rhombohedral Sr3Ta4O12F2 (R-3m)
functional: r2SCAN+SOC
electronic band gap at the r2SCAN+SOC level: 3.80 eV

cubic Fr2Te (Fm-3m)
functional: r2SCAN+SOC
electronic band gap at the r2SCAN+SOC level: 1.67 eV

orthorhombic RbBeScTe3 (Cmcm)
functional: r2SCAN+SOC
electronic band gap at the r2SCAN+SOC level: 0.97 eV

Ba4Ga2O7 (P21/c)
functional: r2SCAN+SOC
electronic band gap at the r2SCAN+SOC level: 4.13 eV

C18H22MgO14 (P-1)
functional: r2SCAN+SOC
electronic band gap at the r2SCAN+SOC level: 3.43 eV

triclinic C12H14N2O3S3 (P-1)
functional: r2SCAN+SOC
electronic band gap at the r2SCAN+SOC level: 2.70 eV

monoclinic KVOBr4 (C2)
functional: r2SCAN+SOC
electronic band gap at the r2SCAN+SOC level: 0.95 eV

trigonal RaPa2S6 (P-31m)
functional: r2SCAN+SOC
electronic band gap at the r2SCAN+SOC level: 1.84 eV